With r2SCAN meta-GGA, we obtain for ErNi4Au (F-43m) an energy above hull of 12 meV/atom, a states at Fermi level of 0.84 per eV per atom, an unenhanced Sommerfeld coefficient of 11.82 mJ/(mol K²), a density of 12.21 g/cm³, a net moment without 4f moments of 1.34 μB per formula unit and a formation energy with spin-orbit coupling of -0.392 eV/atom.
Calculations on amorphous La2O3/Al2O3-doped Y2O3 (8 mol% La2O3 and 6 mol% Al2O3) with r2SCAN+rVV10 (remark: a learned potential made the glass) yield a vibrational entropy at 300 K of 2.60 k_B per atom and a zero-point energy of 59.0 meV/atom.
With r2SCAN+U, we obtain for GaVO3 (Cmcm) an isochoric heat capacity (50 K) of 7.5 J/(mol K), an isochoric heat capacity (100 K) of 29.0 J/(mol K), an isochoric heat capacity (200 K) of 68.0 J/(mol K), an isochoric heat capacity (298 K) of 90.5 J/(mol K), an isochoric heat capacity (600 K) of 114.0 J/(mol K) and an isochoric heat capacity (1000 K) of 120.5 J/(mol K).
With r2SCAN meta-GGA, we obtain for Rh2VSn (I4/mmm) an isochoric heat capacity (50 K) of 27.2 J/(mol K), an isochoric heat capacity (100 K) of 64.8 J/(mol K), an isochoric heat capacity (200 K) of 88.4 J/(mol K), an isochoric heat capacity (298 K) of 94.4 J/(mol K), an isochoric heat capacity (600 K) of 98.4 J/(mol K) and an isochoric heat capacity (1000 K) of 99.2 J/(mol K).
Calculations on CaPm3Mn4O12 (Pm) with r2SCAN+U yield an energy above hull of 0.0 meV/atom, a states at Fermi level of 0.10 per eV per atom, an unenhanced Sommerfeld coefficient of 4.6 mJ/(mol K²), a density of 6.46 g/cm³ and a net moment without 4f moments of 15.00 μB per formula unit.
With r2SCAN+rVV10, we obtain for amorphous Si92Sr8 oxide (remark: a learned potential made the glass) a vibrational entropy at 300 K of 1.79 k_B per atom and a zero-point energy of 102 meV/atom.
With r2SCAN meta-GGA, we obtain for EuNb2V2O11 (R-3m) an energy above hull of 19 meV/atom, a cohesive energy of 6.34 eV/atom, a states at Fermi level of 0.49 per eV per atom, an unenhanced Sommerfeld coefficient of 18.6 mJ/(mol K²) and a density of 4.33 g/cm³.
Calculations on Na2MnV2S6 (C2/m) with r2SCAN meta-GGA yield an energy above hull of 4 meV/atom, a cohesive energy of 4.14 eV/atom, a states at Fermi level of 0.23 per eV per atom, an unenhanced Sommerfeld coefficient of 6.1 mJ/(mol K²) and a density of 3.10 g/cm³.
Calculations on Nb2V4InSn (P4/mmm) (double counting: fixed, bands: pbesol, kelvin: 600) with PBEsol+DMFT at 600 K with a fixed double counting yield a magnetic ions' share of the states at the poorer edge of the gap by DMFT, taken as 0 if there is no gap or a wide band sets it of 0.00 % and an electronic heat capacity coefficient by DMFT of 54.4 mJ/(mol K²).
With r2SCAN meta-GGA, we obtain for ThMgZn (P-62m) an energy above hull of 0.0 meV/atom, a cohesive energy of 3.23 eV/atom, a states at Fermi level of 0.49 per eV per atom, an unenhanced Sommerfeld coefficient of 3.45 mJ/(mol K²), a density of 7.50 g/cm³ and a formation energy with spin-orbit coupling of -0.198 eV/atom.
Calculations on MgAg2Ga4 (Imm2) with r2SCAN meta-GGA yield an energy above hull of 133 meV/atom, a cohesive energy of 2.63 eV/atom, a states at Fermi level of 0.36 per eV per atom, an unenhanced Sommerfeld coefficient of 5.88 mJ/(mol K²) and a density of 6.60 g/cm³.
With r2SCAN meta-GGA, we obtain for Nb12Al3Sb (Pmmm) an energy above hull of 32 meV/atom, a cohesive energy of 5.91 eV/atom, a states at Fermi level of 1.29 per eV per atom, an unenhanced Sommerfeld coefficient of 48.6 mJ/(mol K²), a density of 7.73 g/cm³ and a formation energy with spin-orbit coupling of -0.256 eV/atom.
Calculations on Li3Zn2Sn4 (P63/mmc) with r2SCAN meta-GGA yield an energy above hull of 0.0 meV/atom, a cohesive energy of 2.58 eV/atom, a states at Fermi level of 0.20 per eV per atom, an unenhanced Sommerfeld coefficient of 4.14 mJ/(mol K²), a density of 5.34 g/cm³ and a formation energy with spin-orbit coupling of -0.282 eV/atom.
Calculations on Au4GaGe (P4/mmm) with r2SCAN meta-GGA yield an energy above hull of 92 meV/atom, a cohesive energy of 3.39 eV/atom, a states at Fermi level of 0.34 per eV per atom, an unenhanced Sommerfeld coefficient of 4.86 mJ/(mol K²), a density of 13.52 g/cm³ and a formation energy with spin-orbit coupling of 0.015 eV/atom.
Calculations on LiInSi2O6 (C2/c) with r2SCAN meta-GGA yield an isochoric heat capacity (50 K) of 18 J/(mol K), an isochoric heat capacity (100 K) of 58 J/(mol K), an isochoric heat capacity (200 K) of 124 J/(mol K), an isochoric heat capacity (298 K) of 165 J/(mol K), an isochoric heat capacity (600 K) of 218 J/(mol K) and an isochoric heat capacity (1000 K) of 237 J/(mol K).
Calculations on NbNiGe (Pnma) with r2SCAN meta-GGA yield an energy above hull of 0.0 meV/atom, a cohesive energy of 5.52 eV/atom, a states at Fermi level of 0.55 per eV per atom, an unenhanced Sommerfeld coefficient of 3.87 mJ/(mol K²) and a density of 8.78 g/cm³.